First-principles data

BaHfF6 (R-3m)
functional: DFT-PBEsol
conventional cell volume (hexagonal axes): 365.9 Å³
number of formula units Z: 3

Lu4Zr3O12 (P-1)
functional: DFT (r2SCAN)
volume of the conventional unit cell: 243.6 Å³
number of formula units Z: 1

Zr3Cu4Ge2 (P-62m)
functional: DFT-PBEsol
unit-cell volume (Z = 1): 139.2 Å³

orthorhombic C₂H₆Br₅SeTa (Cmc2₁, orthorhombic)
functional: SCAN+rVV10
volume of the conventional unit cell: 1167 Å³
number of formula units Z: 4